Computed values

Br₆InRbSn₂ (Pmc2₁); r²SCAN+rVV10; unit cell volume (Z = 2): 692.2 Å³; volume per atom: 34.61 Å³
B2 CuSc; PET-MAD-S 1.6 (machine-learned potential); unit cell volume: 34.11 Å³; number of formula units Z: 1; volume per atom: 17.05 Å³
SSb₂Zn₄ (P4/mmm); SevenNet-0 (machine-learned potential); cell volume V: 163.2 Å³; number of formula units Z: 1; volume per atom: 23.32 Å³
C₃NbZr₂ (I4/mmm); LDA; conventional cell volume: 141.9 Å³; number of formula units Z: 2
IrNpSi (Pnma); GGA-PBE; volume of the conventional unit cell (12 atoms): 211.2 Å³; volume per atom: 17.60 Å³
Ag₃Ga₃In (P6₃/mmc); r²SCAN; cell volume V (Z = 2): 274.5 Å³; volume per atom: 19.60 Å³
B₂Ba₂CaSe₆ (C2/m); GGA-PBEsol; unit cell volume (22 atoms): 583.7 Å³
Na3Ag2F5 (I4/mmm); GGA-PBEsol; unit cell volume (Z = 2): 266.1 Å³
Au₁₂Na₅ (I-4m2); r²SCAN; volume of the conventional unit cell (Z = 2): 717.1 Å³
GeO₆SiTi (P2); GGA-PBEsol; volume of the unit cell (9 atoms): 150.3 Å³
CoPtSi₂ (Pmc2₁); r²SCAN; unit cell volume: 105.5 Å³; number of atoms in the cell: 8; volume per atom: 13.18 Å³
Hf₃MoN₄ (C2/m); SOGGA; cell volume (16 atoms): 174.0 Å³
tetragonal CaTiO3 (I4/mcm); GGA-PBE; unit-cell volume (20 atoms): 228.8 Å³
BiNaS₃Sn (P2₁/m); r²SCAN+rVV10; volume of the conventional unit cell (12 atoms): 301.1 Å³
Ce2Al2GeSi (Imm2); PET-OMat-S (machine-learned potential); volume of the unit cell: 261.8 Å³; number of formula units Z: 2; volume per atom: 21.81 Å³
zinc-blende aluminum monophosphide; r²SCAN; unit cell volume (Z = 4): 164.4 Å³
calcium nitride chloride (R-3m); r²SCAN; unit cell volume (hexagonal axes): 227.2 Å³; number of formula units Z: 3
HfNiSi₄Ti₂ (Pm); PET-OMat-S (machine-learned potential); unit-cell volume: 122.9 Å³; number of atoms in the cell: 8
C15 Al₂Ca (Fd-3m); PET-OMAD-S (machine-learned potential); volume of the unit cell: 501.6 Å³; number of formula units Z: 8; volume per atom: 20.90 Å³
La₃SbSi₃ (P2/m); r²SCAN; unit cell volume: 1969 Å³; number of formula units Z: 10
Gd₃RhZn₂ (P4/mmm); GGA-PBEsol; unit cell volume: 128.1 Å³; number of atoms in the cell: 6
silver fluosilicate (P-3m1); r²SCAN+rVV10; conventional cell volume: 104.0 Å³; number of formula units Z: 1; volume per atom: 11.56 Å³
Al₇AsSb₆ (I-4m2); GGA-PBEsol; volume of the unit cell (28 atoms): 789.9 Å³; volume per atom: 28.21 Å³
Hg₂SSe (Cm); r²SCAN+rVV10; unit cell volume: 439.6 Å³; number of formula units Z: 4; volume per atom: 27.48 Å³